Calculated properties

Crystal	Symmetry	System	Method	Remark	Energy of formation [eV per atom]
Au2CuGa	P4/mmm	-	r2SCAN meta-GGA	-	-0.1
Cr5Co6Ru	Cmmm	-	r2SCAN meta-GGA	-	0.2
Na2LiInF6	P2_1/c	-	r2SCAN meta-GGA	-	-3.0
Co2Sb2Se5	Pmc2_1	no spin	r2SCAN+rVV10	-	-0.2
NaCu2VS4	P-42m	-	r2SCAN meta-GGA	-	-0.9
Ta5NbRe4	P4/mmm	-	r2SCAN meta-GGA	-	-0.4
LaPdCuZn	R3m	-	WC	doubtful: it includes the strain energy of another functional's geometry	-0.5
BaHfGe2O7	C2	-	r2SCAN meta-GGA	-	-2.6